Y2Mn2Ge2C (No. 12) by r2SCAN => average QTAIM atomic volume of Y 15.2 Å^3, average QTAIM atomic volume of Mn 13.3 Å^3, average QTAIM atomic volume of Ge 24.1 Å^3, average QTAIM atomic volume of C 15.5 Å^3